r2SCAN predicts that FeB amorphous alloy (atomic ratio Fe:B = 87:13) (remark: a learned potential made the glass; this method failed its lab check) has a κ<sub>L</sub>(300 K) of 0.94 W/(m·K).

r2SCAN gives CoZrTaFe amorphous alloy (atomic ratio Co:Zr:Ta:Fe = 63:14:12:11) (remark: a learned potential made the glass; some cells are partly ordered; this method failed its lab check) a κ<sub>L</sub>(300 K) of 0.67 W/(m·K).

r2SCAN gives CoFeB amorphous alloy (atomic ratio Co:Fe:B = 64:19:17) (remark: a learned potential made the glass; some cells are partly ordered; this method failed its lab check) a κ<sub>L</sub>(300 K) of 0.97 W/(m·K).

r2SCAN predicts that FeHfCoSi amorphous alloy (atomic ratio Fe:Hf:Co:Si = 71:14:9:6) (remark: a learned potential made the glass; this method failed its lab check) has a κ<sub>L</sub>(300 K) of 0.64 W/(m·K).